DFT results

Sr2HfRuO6 in P4/mmm was studied in DFT (LDA) (remark: doubtful), where its volume of the conventional unit cell (10 atoms) equals 124.9 Å³.